crystal	symmetry	theory	remark	result
CoAuS2	P63/mmc	HSE06+SOC	-	intrinsic Seebeck coefficient at 600 K with DOS scattering 774 μV K⁻¹; intrinsic Seebeck coefficient at 900 K with DOS scattering 511 μV K⁻¹
monoclinic LaAs2	P21/c, No. 14	r2SCAN+SOC	The undoped crystal's own electrons and holes change the coefficient by 10 μV/K or more up to 10¹⁸ per cm³ at 300 K, up to 10¹⁹ at 600 K and up to 10²⁰ at 900 K, and the second set's often at heavier doping and lower temperature too. Those values, of which some even have their sign reversed, hang on the gap, and on giving electrons and holes the same relaxation time. r2SCAN usually makes a gap too narrow. HSE06 gives these bands a gap of 0.37 eV	intrinsic Seebeck coefficient at 300 K with DOS scattering -21 μV K⁻¹; intrinsic Seebeck coefficient at 600 K with DOS scattering -54 μV K⁻¹; intrinsic Seebeck coefficient at 900 K with DOS scattering -68 μV K⁻¹
Ni2In-type CaH2	P63/mmc, No. 194	HSE06+SOC	-	intrinsic Seebeck coefficient at 900 K with DOS scattering 721 μV K⁻¹
orthorhombic PtK2As2	Cmcm, No. 63	r2SCAN+SOC	The undoped crystal's own electrons and holes change the coefficient by 10 μV/K or more up to 10¹⁸ per cm³ at 300 K, up to 10²⁰ at 600 K and up to 10²⁰ at 900 K, and the second set's often at heavier doping and lower temperature too. Those values hang on the gap, and on giving electrons and holes the same relaxation time. r2SCAN usually makes a gap too narrow. HSE06 gives these bands a gap of 0.86 eV	intrinsic Seebeck coefficient at 300 K with DOS scattering 233 μV K⁻¹; intrinsic Seebeck coefficient at 600 K with DOS scattering 198 μV K⁻¹; intrinsic Seebeck coefficient at 900 K with DOS scattering 167 μV K⁻¹